Formula  Symmetry  Functional  Cell volume [Å³]  Number of atoms in the cell
AgInOS  P3m1  PET-OMat-S (machine-learned potential)  80.88  4
MoSeS  #164  r²SCAN+rVV10  117.1  6